Within DFT (PBEsol), SrHfN2O8 (P-3) is found to have a cell volume of 136.5 Å³, a number of formula units Z of 1 and a volume per atom of 11.37 Å³.
RbInTe2 (I4/mcm) was studied in r2SCAN+rVV10, where its volume of the conventional unit cell (Z = 4) equals 574.6 Å³.
Zr2Se2S (C2/c) was studied in DFT (r2SCAN), where its unit-cell volume equals 447.8 Å³ and its number of formula units Z equals 4.
LaMg3 (P6_3/mmc) was studied in DFT (r2SCAN), where its unit cell volume equals 220.8 Å³ and its number of atoms in the cell equals 8.
Within SevenNet-0 (machine-learned potential), half-Heusler ErAuSn is found to have a unit cell volume of 302.0 Å³ and a number of atoms in the cell of 12.
Within DFT (r2SCAN), Ca2PdPtH8 (C2/m) is found to have a unit cell volume (Z = 2) of 258.7 Å³.
Within PET-MAD-S 1.6 (machine-learned potential), In2AgZn (P4mm) is found to have a unit cell volume (4 atoms) of 81.94 Å³.
Within MACE-MPA-0 (machine-learned potential), ZnGa2Te4 (P-42m) is found to have a unit-cell volume (7 atoms) of 221.6 Å³ and a volume per atom of 31.65 Å³.
Within r2SCAN+rVV10, CdMgO2 (P4/nmm) is found to have a conventional cell volume of 103.4 Å³ and a number of formula units Z of 2.
Within PET-MAD-S 1.6 (machine-learned potential), Zn3CdSSeTe2 (Cm) is found to have a cell volume V (16 atoms) of 418.2 Å³.
TiNb3C2N2 (P4/mmm) was studied in PET-OMat-S (machine-learned potential), where its unit cell volume equals 87.55 Å³, its number of formula units Z equals 1 and its volume per atom equals 10.94 Å³.
Fe6CoGe (R-3m) was studied in DFT (r2SCAN), where its unit cell volume (hexagonal axes, 24 atoms) equals 283.7 Å³.
Within GFN1-xTB (tight binding), Ge3SiC2 (P3m1) is found to have a unit cell volume of 98.64 Å³ and a number of atoms in the cell of 6.
Within DFT (r2SCAN), Sc2Ti2O7 (C2/m) is found to have a cell volume (Z = 2) of 287.8 Å³.
GeSiO4 (P6_3mc) was studied in SevenNet-l3i5 (machine-learned potential), where its unit cell volume equals 229.8 Å³ and its number of formula units Z equals 2.
Within optB88-vdW, Al3BP3As (Pmm2) is found to have a conventional cell volume of 151.2 Å³ and a number of formula units Z of 1.
Within DFT (r2SCAN), CdZn4Te5 (I-4m2) is found to have a unit cell volume of 596.4 Å³ and a number of formula units Z of 2.
Within MACE-MPA-0 (machine-learned potential), Ag8In3 (C2/m) is found to have a cell volume V of 420.3 Å³ and a number of formula units Z of 2.
In2NAs (P-4m2) was studied in DFT (r2SCAN), where its unit cell volume (Z = 2) equals 169.2 Å³.
SnGe3O8 (R-3) was studied in PET-OMat-S (machine-learned potential), where its cell volume (hexagonal axes) equals 347.2 Å³, its number of formula units Z equals 3 and its volume per atom equals 9.646 Å³.
TaPtAl2 (Pmc2_1) was studied in DFT (PBEsol), where its unit-cell volume equals 124.8 Å³ and its number of formula units Z equals 2.
Within PET-MAD-S 1.6 (machine-learned potential), Fr2CsScF6 (I4/m) is found to have a unit cell volume (Z = 2) of 464.7 Å³ and a volume per atom of 23.24 Å³.
Within DFT (r2SCAN), Ti3NH4 (R-3m) is found to have a volume of the conventional unit cell (hexagonal axes) of 367.7 Å³, a number of atoms in the cell of 48 and a volume per atom of 7.660 Å³.
ThTe4 (P4/nbm) was studied in r2SCANh, where its unit cell volume (10 atoms) equals 366.5 Å³.
Within PET-MAD-S 1.6 (machine-learned potential), CaI2 (P4_2/mnm) is found to have a unit-cell volume of 255.8 Å³ and a number of formula units Z of 2.
Within r2SCAN+rVV10, CsRaI3 (P63/mmc) is found to have a unit cell volume (Z = 2) of 473.7 Å³ and a volume per atom of 47.37 Å³.
Within DFT (PBEsol), BaCu2P4 (I4/mmm) is found to have a conventional cell volume of 258.6 Å³, a number of atoms in the cell of 14 and a volume per atom of 18.47 Å³.
Y2Ni3Al5 (Cmc21) was studied in DFT (r2SCAN), where its cell volume V equals 658.0 Å³ and its number of formula units Z equals 4.
CaGa2B2O7 (R32) was studied in DFT (r2SCAN), where its volume of the conventional unit cell (hexagonal axes, Z = 3) equals 494.6 Å³.
SnPb2O4 (Pmc2_1) was studied in MACE-MPA-0 (machine-learned potential), where its volume of the unit cell (Z = 4) equals 539.2 Å³.
Within hybrid DFT (HSE06), CsRb2Ag3As2 (R-3m) is found to have a unit-cell volume (hexagonal axes) of 765.5 Å³ and a number of atoms in the cell of 24.
Within r2SCAN+U, MnSiF6 (R-3) is found to have a conventional cell volume (hexagonal axes) of 286.6 Å³ and a number of formula units Z of 3.